First-principles data

crystal & symmetry & system & theory & intraband plasma energy ħω_p [eV] \\
\hline
SrTl5 & Cmmm & wavelength: 532, thickness: 10 & PBEsol, from the optical spectrum & 4.71 \\
zirconium nickel telluride Zr$_{6}$NiTe$_{2}$ & #189 & - & r2SCAN, from the optical spectrum & 2.82 \\
YSeS & #63 & - & r2SCAN+rVV10, from the optical spectrum & 3.93 \\
intermetallic Pd$_{2}$ZnAl & #225 & - & r2SCAN, from the optical spectrum & 8.36 \\